DFT results

When SnS(100) on a GaP(110) substrate is calculated with r2SCAN+rVV10 with HSE06 band edges, the ΔE_c (SnS relative to GaP) is -0.73 eV. When Fm-3m Na2O(111) on R3m GeTe(11-20) is calculated with r2SCAN+rVV10 with HSE06 band edges, the ΔE_c (Na₂O relative to GeTe) is 2.46 eV. When Si(110) on a GaAs(110) substrate is calculated with r2SCAN+rVV10 (remark: this method missed its lab check), the ΔE_c (Si relative to GaAs) is -0.44 eV. Measurements on the interface of Si with GaAs find a conduction band offset of 0.19 eV (in size, (110) face, amorphous Si on GaAs(110), photoemission). We ran HSE06 on F-43m AlSb(110) on F-43m GaSb(110) (remark: this method missed its lab check) and found that its ΔE_c (AlSb relative to GaSb) is 0.51 eV. In the lab, the interface of GaSb with AlSb shows a conduction band offset of 0.5 eV (in size, superlattice, photoemission). When Si(100) on an InAs(100) substrate is calculated with r2SCAN+rVV10 with HSE06 band edges, the ΔE_c (Si relative to InAs) is 0.82 eV. We ran r2SCAN+rVV10 on AlN(0001)B on a ZnO(0001)A substrate, fit 3 (remark: this method missed its lab check) and found that its ΔE_c (AlN relative to ZnO) is 2.66 eV. Measurements on the interface of AlN with ZnO find a conduction band offset of 3.29 eV (in size, XPS).